DFT results

According to PBEsol, RuCa3O6 (space group C2/m) (on the lattice of Ba3RuO6) has a magnetic moment of 0.20 μB/atom.
According to r²SCAN, Ta4GdO12 (space group Pm) (remark: the magnetic order is undecided) has a magnetic moment of 0.47 μB/atom.
According to r²SCAN, Cu2CaO3 (space group Pmmn) has a magnetic moment of 0.00 μB/atom.
At the r²SCAN+U level, MoInZn2O5 (space group R3m) (remark: the magnetic order is undecided) shows a magnetic moment of 0.33 μB/atom.